[DFT (r2SCAN)] AgPaSbN (No. 129): E_hull = 0.0 meV per atom, crystal binding energy relative to isolated atoms = 5.23 eV per atom, electronic DOS g(EF) = 0.09 per eV per atom, unrenormalised electronic heat capacity coefficient = 0.88 mJ/(mol K²), theoretical density = 10.07 g/cm^3, formation energy with SOC = -1.101 eV per atom
[DFT (r2SCAN)] Zn₅La₂Si (No. 63): E_hull = 3 meV per atom, crystal binding energy relative to isolated atoms = 2.99 eV per atom, electronic DOS g(EF) = 0.48 per eV per atom, unrenormalised electronic heat capacity coefficient = 9.04 mJ/(mol K²), theoretical density = 6.50 g/cm^3
[DFT (r2SCAN)] Ir₅VSc₂B₂ (No. 127): E_hull = 19 meV per atom, crystal binding energy relative to isolated atoms = 6.93 eV per atom, electronic DOS g(EF) = 0.24 per eV per atom, unrenormalised electronic heat capacity coefficient = 5.6 mJ/(mol K²), theoretical density = 13.87 g/cm^3, formation energy with SOC = -0.838 eV per atom
[DFT (r2SCAN)] Pd₉V₂Y (No. 123): E_hull = 15 meV per atom, crystal binding energy relative to isolated atoms = 4.66 eV per atom, electronic DOS g(EF) = 0.49 per eV per atom, unrenormalised electronic heat capacity coefficient = 13.8 mJ/(mol K²), theoretical density = 10.31 g/cm^3
[r²SCAN+rVV10] AuLaSb₂ (No. 129): E_hull = 30 meV per atom, crystal binding energy relative to isolated atoms = 4.28 eV per atom, electronic DOS g(EF) = 0.24 per eV per atom, unrenormalised electronic heat capacity coefficient = 2.28 mJ/(mol K²), theoretical density = 9.23 g/cm^3, formation energy with SOC = -0.876 eV per atom
[DFT (r2SCAN)] IrNiFeTi (No. 47): E_hull = 55 meV per atom, crystal binding energy relative to isolated atoms = 5.77 eV per atom, electronic DOS g(EF) = 0.54 per eV per atom, unrenormalised electronic heat capacity coefficient = 5.12 mJ/(mol K²), theoretical density = 11.38 g/cm^3, formation energy with SOC = -0.484 eV per atom
[DFT (r2SCAN)] Hf3Co2RhAl3 (P-62m): E_hull = 20 meV per atom, crystal binding energy relative to isolated atoms = 5.61 eV per atom, electronic DOS g(EF) = 0.53 per eV per atom, unrenormalised electronic heat capacity coefficient = 11.25 mJ/(mol K²), theoretical density = 9.72 g/cm^3, formation energy with SOC = -0.641 eV per atom
[DFT (r2SCAN)] BiCu2F6 (C2/m): E_hull = 100 meV per atom, crystal binding energy relative to isolated atoms = 3.68 eV per atom, electronic DOS g(EF) = 0.34 per eV per atom, unrenormalised electronic heat capacity coefficient = 7.20 mJ/(mol K²), theoretical density = 5.83 g/cm^3, formation energy with SOC = -1.912 eV per atom
[DFT (r2SCAN)] Ru₂Mg₅La (No. 138): E_hull = 24 meV per atom, crystal binding energy relative to isolated atoms = 3.27 eV per atom, electronic DOS g(EF) = 0.42 per eV per atom, unrenormalised electronic heat capacity coefficient = 8.00 mJ/(mol K²), theoretical density = 4.55 g/cm^3
[DFT (r2SCAN)] TaVWMo3 (P21/m): E_hull = 62 meV per atom, crystal binding energy relative to isolated atoms = 6.34 eV per atom, electronic DOS g(EF) = 0.49 per eV per atom, unrenormalised electronic heat capacity coefficient = 6.96 mJ/(mol K²), theoretical density = 12.46 g/cm^3, formation energy with SOC = -0.085 eV per atom
[DFT (r2SCAN)] Ru₂YBC (No. 63): E_hull = 48 meV per atom, crystal binding energy relative to isolated atoms = 6.50 eV per atom, electronic DOS g(EF) = 0.70 per eV per atom, unrenormalised electronic heat capacity coefficient = 8.30 mJ/(mol K²), theoretical density = 7.84 g/cm^3
[DFT (r2SCAN)] Ca₄As₂N (No. 139): E_hull = 59 meV per atom, crystal binding energy relative to isolated atoms = 3.93 eV per atom, electronic DOS g(EF) = 0.43 per eV per atom, unrenormalised electronic heat capacity coefficient = 7.14 mJ/(mol K²), theoretical density = 3.30 g/cm^3